Simulation summary

Formula	Symmetry	Case	Method	Remark	Volume [Å^3/atom]
BeB2O4	P21/c	-	r²SCAN	-	7.0
NaScSe$_{2}$	R-3m, no. 166	-	r²SCAN	-	23.0
PrPdAl	P-62m	-	r²SCAN	-	21.5
Ca2Ag3ZnSn4	P-4m2	-	r²SCAN	-	23.9
ordered CuIn$_{0.5}$Al$_{0.5}$Te$_{2}$	I-42m, no. 121	-	r²SCAN+D3(BJ)-ATM	-	28.4
Ag$_{2}$TcBr$_{6}$	R-3, no. 148	-	r²SCAN+rVV10	-	25.9
SrRuAl$_{4}$	Pmma, no. 51	-	r²SCAN	-	20.1
HfTi$_{2}$PdNi$_{3}$P$_{4}$	Pm, no. 6	+2% biaxial strain in the (001) plane	r²SCAN	-	14.5
RbPS$_{2}$	Cc, no. 9	-	GGA-PBEsol	-	30.0
Y$_{2}$Cr$_{2}$O$_{7}$	C2/m, no. 12	-	r²SCAN+U	-	14.2
SrSc2O4	Pnma	-	HSE	-	12.4
C$_{14}$H$_{12}$InN$_{5}$O$_{8}$	Aea2, no. 41	-	r²SCAN+rVV10	-	10.4
NbNi	P4/mmm, no. 123	-	r²SCAN+SOC	-	14.0
V$_{3}$Mn$_{4}$Al	Pmmm, no. 47	-	r²SCAN	-	13.6
ordered GaP$_{0.2}$As$_{0.8}$	Imm2, no. 44	+3% biaxial strain in the (001) plane	GFN1-xTB (tight binding)	-	24.4
BaPdRhGe$_{2}$	F222, no. 22	at 0.5 GPa	PET-OMat-S (machine-learned potential)	doubtful: it relaxed to a cell whose proportions differ from the given one's by over 8%	22.2